DFT results

Compound, Space group, System, Theory, Remark, Result
Cu2CdGeTe2S2, C2, holes, r2SCAN with spin–orbit coupling, "The undoped crystal's own electrons and holes change the coefficient by 10 μV/K or more up to 10¹⁸ per cm³ at 600 K and up to 10¹⁹ at 900 K, and the second set's often at heavier doping and lower temperature too. Those values, of which some even have their sign reversed, hang on the gap, and on giving electrons and holes the same relaxation time. r2SCAN usually makes a gap too narrow. HSE06 gives these bands a gap of 0.97 eV", peak thermoelectric power factor per relaxation time at 300 K 13 ×10¹⁰ W/(m K² s); peak thermoelectric power factor per relaxation time at 600 K 39 ×10¹⁰ W/(m K² s); peak thermoelectric power factor per relaxation time at 900 K 61 ×10¹⁰ W/(m K² s)
LaY15O24, C2, holes, HSE06 with spin–orbit coupling, "The holes are so heavy that they may hop rather than move in bands, which the calculation assumes", peak thermoelectric power factor per relaxation time at 300 K 8.4 ×10¹⁰ W/(m K² s); peak thermoelectric power factor per relaxation time at 600 K 11 ×10¹⁰ W/(m K² s); peak thermoelectric power factor per relaxation time at 900 K 12 ×10¹⁰ W/(m K² s)
AgC2O2, P21/c, electrons, r2SCAN with spin–orbit coupling, -, peak thermoelectric power factor per relaxation time at 300 K 3.2 ×10¹⁰ W/(m K² s); peak thermoelectric power factor per relaxation time at 600 K 9.2 ×10¹⁰ W/(m K² s); peak thermoelectric power factor per relaxation time at 900 K 16 ×10¹⁰ W/(m K² s)
Ba2NbN3, C2/c, holes, r2SCAN with spin–orbit coupling, -, peak thermoelectric power factor per relaxation time at 600 K 12 ×10¹⁰ W/(m K² s)
MgAl2GeN4, I-42m, electrons, HSE06 with spin–orbit coupling, -, (S²σ/τ)_max at T = 300 K subject to abs(S) ≥ 100 μV/K 9.4 ×10¹⁰ W/(m K² s)
zircon-type HfSiO4, -, holes, HSE06 with spin–orbit coupling, -, peak thermoelectric power factor per relaxation time at 300 K 11 ×10¹⁰ W/(m K² s); peak thermoelectric power factor per relaxation time at 600 K 38 ×10¹⁰ W/(m K² s); peak thermoelectric power factor per relaxation time at 900 K 61 ×10¹⁰ W/(m K² s)
ordered In0.25Al0.75As, P-43m, holes, HSE06 with spin–orbit coupling, -, peak thermoelectric power factor per relaxation time at 300 K 9.2 ×10¹⁰ W/(m K² s); peak thermoelectric power factor per relaxation time at 600 K 35 ×10¹⁰ W/(m K² s); peak thermoelectric power factor per relaxation time at 900 K 70 ×10¹⁰ W/(m K² s)
KSbB2O6, Cc, electrons, HSE06 with spin–orbit coupling, -, peak thermoelectric power factor per relaxation time at 300 K 3.3 ×10¹⁰ W/(m K² s); peak thermoelectric power factor per relaxation time at 600 K 9.1 ×10¹⁰ W/(m K² s); peak thermoelectric power factor per relaxation time at 900 K 16 ×10¹⁰ W/(m K² s)
Sr2HfSnO6, P21/c, electrons, r2SCAN with spin–orbit coupling, -, (S²σ/τ)_max at T = 300 K subject to abs(S) ≥ 100 μV/K 3.3 ×10¹⁰ W/(m K² s)
BaSbF5, Pbcm, electrons, HSE06 with spin–orbit coupling, -, (S²σ/τ)_max at T = 300 K subject to abs(S) ≥ 100 μV/K 9.0 ×10¹⁰ W/(m K² s)
AgGaTe2, P-4m2, electrons, r2SCAN with spin–orbit coupling, "The undoped crystal's own electrons and holes change the coefficient by 10 μV/K or more up to 10¹⁸ per cm³ at 300 K, up to 10¹⁹ at 600 K and up to 10¹⁹ at 900 K, and the second set's often at heavier doping and lower temperature too. Those values hang on the gap, and on giving electrons and holes the same relaxation time. r2SCAN usually makes a gap too narrow. HSE06 gives these bands a gap of 0.31 eV", (S²σ/τ)_max at T = 300 K subject to abs(S) ≥ 100 μV/K 4.1 ×10¹⁰ W/(m K² s); (S²σ/τ)_max at T = 600 K subject to abs(S) ≥ 100 μV/K 13 ×10¹⁰ W/(m K² s); (S²σ/τ)_max at T = 900 K subject to abs(S) ≥ 100 μV/K 29 ×10¹⁰ W/(m K² s)
InAs3O9, Cc, holes, HSE06 with spin–orbit coupling, -, peak thermoelectric power factor per relaxation time at 300 K 6.4 ×10¹⁰ W/(m K² s); peak thermoelectric power factor per relaxation time at 600 K 7.7 ×10¹⁰ W/(m K² s); peak thermoelectric power factor per relaxation time at 900 K 7.6 ×10¹⁰ W/(m K² s)
Zn2Sn3O8, C2/m, holes, r2SCAN with spin–orbit coupling, -, peak thermoelectric power factor per relaxation time at 300 K 18 ×10¹⁰ W/(m K² s); peak thermoelectric power factor per relaxation time at 600 K 34 ×10¹⁰ W/(m K² s); peak thermoelectric power factor per relaxation time at 900 K 39 ×10¹⁰ W/(m K² s)
ZrTi2Pt4Sb4, I-42m, holes, r2SCAN with spin–orbit coupling, "The undoped crystal's own electrons and holes change the coefficient by 10 μV/K or more up to 10¹⁹ per cm³ at 900 K, and the second set's often at heavier doping and lower temperature too. Those values hang on the gap, and on giving electrons and holes the same relaxation time. HSE06 gives these bands a gap of 1.40 eV", (S²σ/τ)_max at T = 300 K subject to abs(S) ≥ 100 μV/K 15 ×10¹⁰ W/(m K² s)
Ca2Ga2O5, Ima2, electrons, HSE06 with spin–orbit coupling, -, peak thermoelectric power factor per relaxation time at 300 K 2.4 ×10¹⁰ W/(m K² s); peak thermoelectric power factor per relaxation time at 600 K 6.6 ×10¹⁰ W/(m K² s); peak thermoelectric power factor per relaxation time at 900 K 12 ×10¹⁰ W/(m K² s)
zavaritskite (BiOF), -, electrons, HSE06 with spin–orbit coupling, -, peak thermoelectric power factor per relaxation time at 300 K 3.4 ×10¹⁰ W/(m K² s); peak thermoelectric power factor per relaxation time at 600 K 9.2 ×10¹⁰ W/(m K² s); peak thermoelectric power factor per relaxation time at 900 K 18 ×10¹⁰ W/(m K² s)
PbZrO3, Pnma, electrons, r2SCAN with spin–orbit coupling, -, (S²σ/τ)_max at T = 300 K subject to abs(S) ≥ 100 μV/K 2.9 ×10¹⁰ W/(m K² s); (S²σ/τ)_max at T = 600 K subject to abs(S) ≥ 100 μV/K 19 ×10¹⁰ W/(m K² s)
HfNb3O6, R-3, holes, HSE06 with spin–orbit coupling, -, peak thermoelectric power factor per relaxation time at 300 K 7.4 ×10¹⁰ W/(m K² s); peak thermoelectric power factor per relaxation time at 600 K 13 ×10¹⁰ W/(m K² s); peak thermoelectric power factor per relaxation time at 900 K 14 ×10¹⁰ W/(m K² s)
AuGa5Te8, C2, holes, r2SCAN with spin–orbit coupling, "The undoped crystal's own electrons and holes change the coefficient by 10 μV/K or more up to 10¹⁸ per cm³ at 300 K, up to 10¹⁹ at 600 K and up to 10²⁰ at 900 K, and the second set's often at heavier doping and lower temperature too. Those values, of which some even have their sign reversed, hang on the gap, and on giving electrons and holes the same relaxation time. r2SCAN usually makes a gap too narrow. HSE06 gives these bands a gap of 0.44 eV", (S²σ/τ)_max at T = 300 K subject to abs(S) ≥ 100 μV/K 7.1 ×10¹⁰ W/(m K² s)
RbC2N7O6, P-1, holes, r2SCAN with spin–orbit coupling, "The holes are so heavy that they may hop rather than move in bands, which the calculation assumes", peak thermoelectric power factor per relaxation time at 300 K 3.0 ×10¹⁰ W/(m K² s); peak thermoelectric power factor per relaxation time at 600 K 2.3 ×10¹⁰ W/(m K² s); peak thermoelectric power factor per relaxation time at 900 K 2.0 ×10¹⁰ W/(m K² s)
SrZrSi3O9, P-6c2, holes, r2SCAN with spin–orbit coupling, -, peak thermoelectric power factor per relaxation time at 300 K 13 ×10¹⁰ W/(m K² s); peak thermoelectric power factor per relaxation time at 600 K 24 ×10¹⁰ W/(m K² s); peak thermoelectric power factor per relaxation time at 900 K 28 ×10¹⁰ W/(m K² s)
LiGaAs2O7, C2, electrons, HSE06 with spin–orbit coupling, -, peak thermoelectric power factor per relaxation time at 300 K 2.6 ×10¹⁰ W/(m K² s); peak thermoelectric power factor per relaxation time at 600 K 7.2 ×10¹⁰ W/(m K² s); peak thermoelectric power factor per relaxation time at 900 K 13 ×10¹⁰ W/(m K² s)
ordered ZnTe0.5Se0.5, P-4m2, electrons, r2SCAN with spin–orbit coupling, -, (S²σ/τ)_max at T = 600 K subject to abs(S) ≥ 100 μV/K 3.8 ×10¹⁰ W/(m K² s); (S²σ/τ)_max at T = 900 K subject to abs(S) ≥ 100 μV/K 8.7 ×10¹⁰ W/(m K² s)
NH4LiPO3F, P21/c, electrons, r2SCAN with spin–orbit coupling, -, peak thermoelectric power factor per relaxation time at 300 K 3.0 ×10¹⁰ W/(m K² s); peak thermoelectric power factor per relaxation time at 600 K 8.5 ×10¹⁰ W/(m K² s); peak thermoelectric power factor per relaxation time at 900 K 15 ×10¹⁰ W/(m K² s)
PdSe2O5, C2/c, electrons, HSE06 with spin–orbit coupling, -, peak thermoelectric power factor per relaxation time at 300 K 10 ×10¹⁰ W/(m K² s); peak thermoelectric power factor per relaxation time at 600 K 19 ×10¹⁰ W/(m K² s); peak thermoelectric power factor per relaxation time at 900 K 23 ×10¹⁰ W/(m K² s)
cubic perovskite RbHgF3, -, holes, HSE06 with spin–orbit coupling, -, peak thermoelectric power factor per relaxation time at 300 K 35 ×10¹⁰ W/(m K² s); peak thermoelectric power factor per relaxation time at 600 K 64 ×10¹⁰ W/(m K² s); peak thermoelectric power factor per relaxation time at 900 K 90 ×10¹⁰ W/(m K² s)
BaGaF5, P212121, electrons, r2SCAN with spin–orbit coupling, -, peak thermoelectric power factor per relaxation time at 300 K 3.2 ×10¹⁰ W/(m K² s); peak thermoelectric power factor per relaxation time at 600 K 8.8 ×10¹⁰ W/(m K² s); peak thermoelectric power factor per relaxation time at 900 K 15 ×10¹⁰ W/(m K² s)
Sr3Sc(BO3)3, R-3, holes, HSE06 with spin–orbit coupling, "The holes are so heavy that they may hop rather than move in bands, which the calculation assumes", peak thermoelectric power factor per relaxation time at 300 K 8.8 ×10¹⁰ W/(m K² s); peak thermoelectric power factor per relaxation time at 600 K 8.6 ×10¹⁰ W/(m K² s); peak thermoelectric power factor per relaxation time at 900 K 7.9 ×10¹⁰ W/(m K² s)
Ag2Ga2Se3S, C2, electrons, HSE06 with spin–orbit coupling, -, peak thermoelectric power factor per relaxation time at 300 K 1.5 ×10¹⁰ W/(m K² s); peak thermoelectric power factor per relaxation time at 600 K 4.1 ×10¹⁰ W/(m K² s); peak thermoelectric power factor per relaxation time at 900 K 7.3 ×10¹⁰ W/(m K² s)
SrCaAl2Si2N6, P1, electrons, r2SCAN with spin–orbit coupling, -, peak thermoelectric power factor per relaxation time at 300 K 8.5 ×10¹⁰ W/(m K² s); peak thermoelectric power factor per relaxation time at 600 K 24 ×10¹⁰ W/(m K² s); peak thermoelectric power factor per relaxation time at 900 K 43 ×10¹⁰ W/(m K² s)
olivine-type LiInSiO4, -, holes, r2SCAN with spin–orbit coupling, -, peak thermoelectric power factor per relaxation time at 300 K 17 ×10¹⁰ W/(m K² s); peak thermoelectric power factor per relaxation time at 600 K 23 ×10¹⁰ W/(m K² s); peak thermoelectric power factor per relaxation time at 900 K 25 ×10¹⁰ W/(m K² s)
CaYCuSe2S, Cmcm, electrons, HSE06 with spin–orbit coupling, -, peak thermoelectric power factor per relaxation time at 600 K 11 ×10¹⁰ W/(m K² s); peak thermoelectric power factor per relaxation time at 900 K 20 ×10¹⁰ W/(m K² s)